Simulation summary

| Compound | Symmetry | System | Functional | Conductivity effective mass mc* at an electron concentration of 10¹⁸ cm⁻³ and 300 K [m0] | Nv*K* at 300 K and an electron density of 10¹⁸/cm³ | n-type PF_max (best axis, 300 K, τ = 10 fs) [μW/(cm K²)] | Hole conductivity effective mass at p = 10¹⁸ cm⁻³ and 300 K [m0] | Nv*K* (p = 10¹⁸ cm⁻³, T = 300 K) | Peak thermoelectric power factor (PF) for holes along the most favourable axis at 300 K with a constant relaxation time of 10 fs [μW/(cm K²)] |
|---|---|---|---|---|---|---|---|---|---|
| chalcopyrite ZnSnP2 | I-42d | temperature: 300, doping: 18 | r2SCAN | 0.12 | 1.1 | 22.2 | 0.47 | 3.9 | 14.8 |
| BiHgO₂Br | C2/c | temperature: 300, doping: 18 | r2SCAN | 0.45 | 1.1 | 5.4 | 1.28 | 2.9 | 23.2 |